First-principles data

Formula, Symmetry, Theory, Remark, Result
V3CO3, "Pm-3m, cubic", DFT-PBE, -, net moment per formula unit 0.60 μB
CoAgSnGe2, "P2/c, monoclinic", DFT (r2SCAN), -, magnetic moment 0.00 μB per formula unit
MnOsIr3, "Cm, monoclinic", DFT (r2SCAN), -, net magnetic moment 0.00 μB per formula unit
Na2O2, P63/mmc, DFT-PBE, -, magnetic moment 0.00 μB per formula unit
Fe5Co4Pt, "P4/mmm, tetragonal", DFT-PBEsol, another spin order may be lower, magnetic moment 20.93 μB per formula unit
Cs2GaAlH4, "Pmc21, orthorhombic", DFT (r2SCAN), -, net magnetic moment 0.00 μB per formula unit
Hf4CrCN4, "I4mm, tetragonal", DFT (r2SCAN), another spin order may be lower, net moment per formula unit 3.08 μB
Mn2AuN, R-3m, HISS, another spin order may be lower, total magnetic moment 7.63 μB per formula unit